Crystal & Space group & Theory & Unit cell volume (54 atoms) [Å³] \\
\hline
C2F2Ge5 & P21/m & r2SCAN+rVV10 & 994.1 \\